First-principles data

- Al5C3N [P63/mmc], neutral N vacancy, N-rich: DFT (r2SCAN) unrelaxed E_form 5.22 eV
- Mg2P2Se6 [R-3], neutral Se vacancy, Se-rich: r2SCAN+rVV10 unrelaxed E_form 1.76 eV, total magnetic moment change ΔM 0.0 Bohr magnetons
- Al₂Sr₃Ge₄ [C2/m], neutral V_Sr, Sr-rich chemical potentials, position 4i, (x, y, z) = (0.4, 0, 0.31): DFT (r2SCAN) unrelaxed E_form 2.80 eV, total magnetic moment change ΔM 0.0 Bohr magnetons
- delta-gadolinium disilicate [Pnma], neutral V_O, O-rich growth conditions, 4c site at fractional coordinates (0.08, 0.25, 0.44): DFT (r2SCAN) unrelaxed E_form 6.70 eV, total magnetic moment change ΔM 0.0 Bohr magnetons
- Sr₃(BO₃)₂ (strontium orthoborate) [R-3c], neutral V_Sr, μ_Sr at the Sr-rich limit: DFT (r2SCAN) unrelaxed E_form 10.63 eV, total magnetic moment change ΔM 2 Bohr magnetons
- Hg₂GeSiP₄ [I-4], neutral V_P, μ_P at the P-rich limit: DFT (r2SCAN) unrelaxed E_form 2.70 eV
- Ir₂Ca₂Si [C2/c], neutral V_Si, μ_Si at the Si-rich limit: DFT (r2SCAN) unrelaxed E_form 4.75 eV, total magnetic moment change ΔM 0.0 Bohr magnetons
- Pd3Bi2S2 [C2/m], neutral Pd vacancy, site 4g at 0 0.22 0, Pd-rich: DFT (r2SCAN) unrelaxed E_form 1.36 eV, total magnetic moment change ΔM 0.0 Bohr magnetons
- MnZrSi [Pnma], neutral V_Si, μ_Si at the Si-rich limit: DFT (r2SCAN) unrelaxed E_form 4.00 eV, total magnetic moment change ΔM 1.3 Bohr magnetons
- Fe2VGa [Fm-3m], neutral Ga vacancy, Ga-rich: DFT (r2SCAN) (remark: ends as Fe on Ga's site beside a vacancy of Fe) unrelaxed E_form 4.06 eV, total magnetic moment change ΔM 1.8 Bohr magnetons